Computed values

Calculations on rhombohedral Ba4O6Pt [No. 167] (at 300 K) with r2SCAN yield a lattice thermal conductivity within one 100 nm grain (a) of 2.0 W/(m K), a lattice thermal conductivity within one 100 nm grain (b) of 2.0 W/(m K) and a lattice thermal conductivity within one 100 nm grain (c) of 2.4 W/(m K). With r2SCAN+U, we obtain for ZnVO3 [Pnma] (at 300 K) a lattice thermal conductivity within one 100 nm grain (a) of 4.5 W/(m K), a lattice thermal conductivity within one 100 nm grain (b) of 4.0 W/(m K) and a lattice thermal conductivity within one 100 nm grain (c) of 3.7 W/(m K). Calculations on tetragonal ClNU [No. 129] (at 600 K) with r2SCAN yield a lattice thermal conductivity within one 100 nm grain (a) of 3.8 W/(m K), a lattice thermal conductivity within one 100 nm grain (b) of 3.8 W/(m K) and a lattice thermal conductivity within one 100 nm grain (c) of 0.36 W/(m K). With r2SCAN, we obtain for alpha-I3InO9 (at 600 K) a lattice thermal conductivity within one 100 nm grain (a) of 0.73 W/(m K), a lattice thermal conductivity within one 100 nm grain (b) of 0.73 W/(m K) and a lattice thermal conductivity within one 100 nm grain (c) of 0.62 W/(m K). With r2SCAN+U, we obtain for kosmochlor (CrNaO6Si2) (at 600 K) a lattice thermal conductivity within one 100 nm grain (a) of 3.2 W/(m K), a lattice thermal conductivity within one 100 nm grain (b) of 3.1 W/(m K) and a lattice thermal conductivity within one 100 nm grain (c) of 5.4 W/(m K). Calculations on monoclinic Nb2NiS4Se2 [No. 12] (at 600 K) with r2SCAN+rVV10 yield a lattice thermal conductivity within one 100 nm grain (a) of 0.74 W/(m K), a lattice thermal conductivity within one 100 nm grain (b) of 10 W/(m K) and a lattice thermal conductivity within one 100 nm grain (c) of 3.0 W/(m K). Calculations on orthorhombic Gd3MoO7 [No. 19] (at 300 K) with r2SCAN+U yield a lattice thermal conductivity within one 100 nm grain (a) of 1.2 W/(m K), a lattice thermal conductivity within one 100 nm grain (b) of 1.7 W/(m K) and a lattice thermal conductivity within one 100 nm grain (c) of 1.4 W/(m K). Calculations on CoPdTeO6 [P-31c] (at 300 K) with r2SCAN+U yield a lattice thermal conductivity within one 100 nm grain (a) of 9.8 W/(m K), a lattice thermal conductivity within one 100 nm grain (b) of 9.8 W/(m K) and a lattice thermal conductivity within one 100 nm grain (c) of 5.1 W/(m K). Calculations on trigonal GeNiO6Pt [No. 163] (at 300 K) with r2SCAN+U (remark: metallic, and in good metals electrons carry most of the heat; the lattice part leaves out scattering by electrons, so may be too high) yield a lattice thermal conductivity within one 100 nm grain (a) of 8.3 W/(m K), a lattice thermal conductivity within one 100 nm grain (b) of 8.3 W/(m K) and a lattice thermal conductivity within one 100 nm grain (c) of 4.6 W/(m K). With r2SCAN+rVV10, we obtain for rhombohedral AlBiCdTe [No. 160] (at 600 K) a lattice thermal conductivity within one 100 nm grain (a) of 1.7 W/(m K), a lattice thermal conductivity within one 100 nm grain (b) of 1.7 W/(m K) and a lattice thermal conductivity within one 100 nm grain (c) of 1.3 W/(m K). Calculations on trigonal AgCoF6Rh [No. 149] (at 600 K) with r2SCAN+U yield a lattice thermal conductivity within one 100 nm grain (a) of 1.3 W/(m K), a lattice thermal conductivity within one 100 nm grain (b) of 1.3 W/(m K) and a lattice thermal conductivity within one 100 nm grain (c) of 0.58 W/(m K). Calculations on orthorhombic BMnO4Sr [No. 62] (at 600 K) with r2SCAN+U yield a lattice thermal conductivity within one 100 nm grain (a) of 1.4 W/(m K), a lattice thermal conductivity within one 100 nm grain (b) of 2.0 W/(m K) and a lattice thermal conductivity within one 100 nm grain (c) of 1.6 W/(m K). With r2SCAN+rVV10, we obtain for K2CaThSe4 [P2/m] (at 600 K) a lattice thermal conductivity within one 100 nm grain (a) of 1.0 W/(m K), a lattice thermal conductivity within one 100 nm grain (b) of 1.6 W/(m K) and a lattice thermal conductivity within one 100 nm grain (c) of 0.76 W/(m K). With r2SCAN, we obtain for orthorhombic HInO2 [No. 31] (at 300 K) a lattice thermal conductivity within one 100 nm grain (a) of 13 W/(m K), a lattice thermal conductivity within one 100 nm grain (b) of 7.0 W/(m K) and a lattice thermal conductivity within one 100 nm grain (c) of 8.9 W/(m K). With r2SCAN+U, we obtain for monoclinic C2O6V [No. 14] (at 300 K) a lattice thermal conductivity within one 100 nm grain (a) of 4.2 W/(m K), a lattice thermal conductivity within one 100 nm grain (b) of 1.4 W/(m K) and a lattice thermal conductivity within one 100 nm grain (c) of 3.4 W/(m K). With r2SCAN, we obtain for orthorhombic B5CuO10Tm [No. 72] (at 600 K) a lattice thermal conductivity within one 100 nm grain (a) of 1.4 W/(m K), a lattice thermal conductivity within one 100 nm grain (b) of 2.8 W/(m K) and a lattice thermal conductivity within one 100 nm grain (c) of 5.2 W/(m K). Calculations on SrSbAsO6 [P312] (at 300 K) with r2SCAN yield a lattice thermal conductivity within one 100 nm grain (a) of 8.0 W/(m K), a lattice thermal conductivity within one 100 nm grain (b) of 8.0 W/(m K) and a lattice thermal conductivity within one 100 nm grain (c) of 3.4 W/(m K). With r2SCAN+U, we obtain for BiMnVO5 [P-1] (at 600 K) a lattice thermal conductivity within one 100 nm grain (a) of 1.5 W/(m K), a lattice thermal conductivity within one 100 nm grain (b) of 1.4 W/(m K) and a lattice thermal conductivity within one 100 nm grain (c) of 1.7 W/(m K). Calculations on orthorhombic Cr2O5 [No. 59] (at 300 K) with r2SCAN+U+rVV10 yield a lattice thermal conductivity within one 100 nm grain (a) of 6.3 W/(m K), a lattice thermal conductivity within one 100 nm grain (b) of 5.2 W/(m K) and a lattice thermal conductivity within one 100 nm grain (c) of 1.5 W/(m K). Calculations on pseudobrookite-type O5Sc2Ti (at 600 K) with r2SCAN yield a lattice thermal conductivity within one 100 nm grain (a) of 4.0 W/(m K), a lattice thermal conductivity within one 100 nm grain (b) of 3.4 W/(m K) and a lattice thermal conductivity within one 100 nm grain (c) of 3.8 W/(m K). Calculations on hexagonal CsO2Sm [No. 194] (at 300 K) with r2SCAN yield a lattice thermal conductivity within one 100 nm grain (a) of 5.4 W/(m K), a lattice thermal conductivity within one 100 nm grain (b) of 5.4 W/(m K) and a lattice thermal conductivity within one 100 nm grain (c) of 2.6 W/(m K). Calculations on tetragonal CrO6RuSn [No. 102] (at 600 K) with r2SCAN+U yield a lattice thermal conductivity within one 100 nm grain (a) of 6.4 W/(m K), a lattice thermal conductivity within one 100 nm grain (b) of 6.4 W/(m K) and a lattice thermal conductivity within one 100 nm grain (c) of 7.1 W/(m K). With r2SCAN+rVV10, we obtain for orthorhombic AgBaSTe2Y [No. 63] (at 600 K) a lattice thermal conductivity within one 100 nm grain (a) of 1.0 W/(m K), a lattice thermal conductivity within one 100 nm grain (b) of 0.61 W/(m K) and a lattice thermal conductivity within one 100 nm grain (c) of 0.80 W/(m K). Calculations on Ba2SnBiAs [P21/m] (at 300 K) with r2SCAN+rVV10 (remark: metallic, and in good metals electrons carry most of the heat; the lattice part leaves out scattering by electrons, so may be too high) yield a lattice thermal conductivity within one 100 nm grain (a) of 0.34 W/(m K), a lattice thermal conductivity within one 100 nm grain (b) of 0.68 W/(m K) and a lattice thermal conductivity within one 100 nm grain (c) of 0.33 W/(m K).